Computed values

## Al<sub>4</sub>NbSc (space group No. 216)
PBEsol results
volume of the unit cell: 396.5 Å³
number of formula units Z: 4
volume per atom: 16.52 Å³

## Zr3O3N2 (space group Cmcm)
r2SCAN results
volume of the unit cell: 458.6 Å³
number of atoms in the cell: 32

## NbO-type molybdenum mononitride
PBEsol results
volume of the unit cell (Z = 3): 67.61 Å³

## Hf2ZnGe4 (space group Cmcm)
r2SCAN results
volume of the unit cell: 483.6 Å³
number of atoms in the cell: 28

## phosphorus trioxide (space group No. 43)
HSE06 results
volume of the unit cell (40 atoms): 744.0 Å³

## AgPdBa<sub>2</sub> (space group No. 11)
r2SCAN results
volume of the unit cell: 267.4 Å³
number of formula units Z: 2
volume per atom: 33.42 Å³

## AuNiZr<sub>2</sub> (space group No. 99)
SevenNet-0 (machine-learned potential) results
volume of the unit cell: 73.99 Å³
number of formula units Z: 1

## FeMn (space group No. 123)
PBE results
remark: doubtful
volume of the unit cell (2 atoms): 20.92 Å³

## BiRuO5 (space group P1)
r2SCAN+rVV10 results
volume of the unit cell: 221.2 Å³
number of atoms in the cell: 14

## MnV<sub>3</sub>Ta<sub>2</sub> (space group No. 166)
r2SCAN results
volume of the unit cell (hexagonal axes): 259.6 Å³
number of atoms in the cell: 18
volume per atom: 14.42 Å³

## Y4CON2 (space group R-3m)
PBEsol results
volume of the unit cell (hexagonal axes, Z = 6): 701.8 Å³

## ordered Sc<sub>0.5</sub>In<sub>0.5</sub>N (space group No. 115)
WC results
volume of the unit cell: 59.12 Å³
number of atoms in the cell: 4

## silica (space group No. 155)
non-SCC DFTB (tight binding) results
volume of the unit cell (hexagonal axes): 408.3 Å³
number of formula units Z: 9
volume per atom: 15.12 Å³

## Ga<sub>2</sub>Ir<sub>2</sub>Gd (space group No. 139)
PBEsol results
volume of the unit cell (Z = 2): 175.6 Å³

## Ti<sub>3</sub>N<sub>2</sub> (space group No. 71)
r2SCAN results
volume of the unit cell: 113.4 Å³
number of formula units Z: 2

## C16 Zr2Ni (space group I4/mcm)
PBE+D3 results
volume of the unit cell: 212.8 Å³
number of formula units Z: 4
volume per atom: 17.73 Å³